* monoclinic Na(CH4ON2)Cl·H2O in C2, #5: r2SCAN+rVV10 (remark: without LO-TO splitting) ω_max(Γ) 3604 cm-1